Calculated properties

compound & space group & case & functional & remark & result \\
\hline
ScGe & Pm-3m & - & the learned potential PET-MAD, at its own relaxed structure and not DFT's & - & volume in a learned potential, at its own relaxed structure 19.19 Å³ per atom; formation energy in a learned potential, at its own relaxed structures -0.522 eV per atom; energy above rivals in a learned potential, at its own relaxed structures 379 meV per atom \\
Co$_3$OF$_5$ & No. 38 & - & r2SCAN+U & - & effective density of valence states at 300 K 6.1e+20 per cm³; distance to the next valence band of its spin 0.05 eV; distance to the valence top of the other spin 0.17 eV \\
C$_{22}$H$_{22}$CuN$_8$O$_4$ & No. 2 & - & r2SCAN+rVV10 & - & nearest neighbours (N–H) 1.02 Å; nearest neighbours (C–H) 1.08 Å; nearest neighbours (C–N) 1.30 Å; nearest neighbours (C–O) 1.35 Å; nearest neighbours (C–C) 1.38 Å; nearest neighbours (Cu–N) 1.94 Å \\
barium silicide Ba$_2$Si & No. 62 & for T = 600 K & r²SCAN & - & lattice thermal conductivity (a) 0.55 W/(m K); lattice thermal conductivity (b) 0.57 W/(m K); lattice thermal conductivity (c) 0.57 W/(m K) \\
a-As–Te–Se (19 at.% As, 34 at.% Te and 47 at.% Se) & - & - & r2SCAN+rVV10 & a learned potential made the glass & static dielectric constant 23.6 \\
intermetallic LiIrPt$_2$ & No. 65 & - & r²SCAN & - & interband ε2 (0.5 eV) 104; interband ε2 (0.75 eV) 70; interband ε2 (1 eV) 54; interband ε2 (1.25 eV) 46; interband ε2 (1.5 eV) 34; interband ε2 (2 eV) 21 \\
BaSb2B4O12 & C2/c & at 600 K & r²SCAN & - & frequency below which heat is carried in 100 nm grains (50%) 69 cm-1; frequency below which heat is carried in 100 nm grains (90%) 309 cm-1 \\
intermetallic CaYRh$_2$Ga(101) slab & No. 44 & Ga termination above Y and, on the other side, Ca termination above 2 Rh & r²SCAN & - & mean surface energy 1.33 J/m²; mean tensile surface stress averaged over directions 2.2 N/m \\
BaTeSeS & No. 25 & - & mBEEF & - & density of states within about 0.4 eV of the Fermi level 0.171 states/eV per atom \\
Na$_2$SrSeS & No. 164 & 4/4 SL & r²SCAN & - & electron effective mass 0.28 m_e \\
intermetallic Y$_4$Cu$_2$Cd$_3$ & No. 10 & - & r²SCAN & - & volume 23 Å³/atom \\
calcium tungsten boride CaWB$_4$ & No. 55 & - & r²SCAN & - & absorption of a small sphere in water (400 to 700 nm) 11 μm²/μm³; absorption of a small sphere in water (700 to 1350 nm) 4.0 μm²/μm³ \\